Simulation summary

## CaGaH5 (F-43m, cubic)
HSE06 results
cell volume V (Z = 4): 274.6 Å³
volume per atom: 9.808 Å³

## MgNb3 (Pm-3n, cubic)
PET-OMAD-S (machine-learned potential) results
cell volume V (8 atoms): 142.0 Å³

## Ni5Pd3B4 (Cm, monoclinic)
BEEF-vdW results
volume of the unit cell (24 atoms): 260.8 Å³

## α-Ga4GeO8 (C2/m, monoclinic)
HSE06 results
unit cell volume (Z = 2): 282.4 Å³
volume per atom: 10.86 Å³

## Ga4NP2Bi (Pmm2, orthorhombic)
HSE06 results
unit cell volume (8 atoms): 161.9 Å³

## ScSbO3 (R3m, rhombohedral)
r²SCAN results
unit cell volume (hexagonal axes, 15 atoms): 221.8 Å³
volume per atom: 14.79 Å³

## cubic PbTiO3 (Pm-3m)
PBEsol results
conventional cell volume: 59.99 Å³
number of formula units Z: 1

## ZnHf(BO3)2 (R-3)
PBE results
unit cell volume (hexagonal axes): 305.1 Å³
number of formula units Z: 3

## NbZrCN (P4/mmm, tetragonal)
PET-OMat-S (machine-learned potential) results
conventional cell volume (Z = 1): 47.31 Å³

## Eu5Bi3 (P63/mcm, hexagonal)
r²SCAN+rVV10 results
volume of the conventional unit cell (16 atoms): 552.0 Å³

## MgSn5O6 (Cm, monoclinic)
PBE+D3(BJ) results
volume of the conventional unit cell: 413.9 Å³
number of atoms in the cell: 24
volume per atom: 17.25 Å³

## iron(III) selenite (Fe2(SeO3)3) (P63/m, hexagonal)
PBE+U results
unit cell volume: 432.3 Å³
number of formula units Z: 2

## Al3Ni (Pm-3m)
PBE results
unit-cell volume (Z = 1): 56.90 Å³
volume per atom: 14.22 Å³

## Tl2Ge2Se5 (C2/c, monoclinic)
r²SCAN+rVV10 results
conventional cell volume: 2079 Å³
number of formula units Z: 8
volume per atom: 28.87 Å³

## Zr3GaC (Pm-3m, cubic)
MS-B86bl results
unit cell volume (5 atoms): 91.31 Å³

## Ge3Si3C2 (Pm)
PBEsol results
volume of the unit cell (8 atoms): 128.8 Å³
volume per atom: 16.10 Å³

## Ruddlesden–Popper caesium tetrachlorocadmate (I4/mmm, tetragonal)
PET-OMat-S (machine-learned potential) results
unit cell volume (14 atoms): 496.4 Å³

## ordered BaSe0.5Te0.5 (R-3m, rhombohedral)
vdW-DF3-opt1 results
unit cell volume (hexagonal axes, 12 atoms): 464.4 Å³

## Na3AsSe4 (P-421c)
PBE results
conventional cell volume: 412.8 Å³
number of formula units Z: 2

## ScHf2TaC4 (P2/m, monoclinic)
PBEsol results
unit cell volume (8 atoms): 94.43 Å³

## spinel MgZr2S4
r²SCAN results
unit cell volume (Z = 8): 1211 Å³

## SrIrGa3 (I4mm)
r²SCAN results
unit-cell volume: 203.3 Å³
number of formula units Z: 2

## Cs4RbCuO2Se (P4/mmm, tetragonal)
HSE06 results
conventional cell volume: 321.2 Å³
number of formula units Z: 1

## beta-sodium azide
r²SCAN results
volume of the conventional unit cell (hexagonal axes, Z = 3): 170.8 Å³